Simulation summary

formula, space group, theory, result
fluorite CaF2, -, AM05, cell volume V (12 atoms) 161.6 Å³
Mg2CrMoO8, Amm2, GGA-PBEsol, cell volume V 301.9 Å³; number of atoms in the cell 24
rock-salt HfN, -, GGA-PBE, cell volume V 93.86 Å³; number of atoms in the cell 8
ordered Cd0.75Zn0.25Te, Cm, bond-order (force field), cell volume V (16 atoms) 516.4 Å³; volume per atom 32.28 Å³
LiMnPdSi, F-43m, r²SCAN, cell volume V (Z = 4) 216.0 Å³
CoCuAl2, Fm-3m, r²SCAN, cell volume V (Z = 4) 192.9 Å³; volume per atom 12.05 Å³
Ga7Al8SiSb16, P1, HSEsol, cell volume V 911.7 Å³; number of formula units Z 1; volume per atom 28.49 Å³
In3AlSb4, Pm, SevenNet-l3i5 (machine-learned potential), cell volume V 557.6 Å³; number of formula units Z 2; volume per atom 34.85 Å³
La2MgNiO6, R-3, r²SCAN+U, "cell volume V (hexagonal axes, Z = 3) 342.3 Å³; volume per atom 11.41 Å³"
In(OH)3, R-3, revPBE, "cell volume V (hexagonal axes, 84 atoms) 817.3 Å³"
Ba2LaSbO6, Fm-3m, r²SCAN+D3(BJ), cell volume V 645.3 Å³; number of formula units Z 4; volume per atom 16.13 Å³
TlGaSe2, I4/mcm, r²SCAN, cell volume V (Z = 4) 426.9 Å³
InAl3As2Sb2, P3m1, r²SCAN, cell volume V 219.3 Å³; number of atoms in the cell 8
HfAu6In, C2/m, r²SCAN, cell volume V 291.0 Å³; number of formula units Z 2
Ag2MgSiS4, I-42m, r²SCAN, cell volume V (Z = 2) 346.7 Å³
CaS3, Aea2, r²SCAN, cell volume V 358.3 Å³; number of atoms in the cell 16
Ta3Mo18Tc4S47, P3, r²SCAN+rVV10, cell volume V (72 atoms) 1295 Å³
Y2HgZn3, P6/mmm, GGA-PBE, cell volume V 256.2 Å³; number of formula units Z 2
Co3Ga2In2, R-3m, r²SCAN, cell volume V (hexagonal axes) 310.1 Å³; number of formula units Z 3
Cr3Si-type V3Pt, -, r²SCAN, cell volume V (Z = 2) 110.2 Å³
PbYF7, P2_1, r²SCAN, cell volume V 279.5 Å³; number of formula units Z 2
In4AlGa3N7As, Pm, GFN1-xTB (tight binding), cell volume V 252.3 Å³; number of formula units Z 1
Cd3Hg2S4Te, Imm2, PET-OMat-S (machine-learned potential), cell volume V 566.6 Å³; number of formula units Z 2; volume per atom 28.33 Å³
AlGaSTe2, Cc, MACE-MPA-0 (machine-learned potential), cell volume V 602.6 Å³; number of formula units Z 4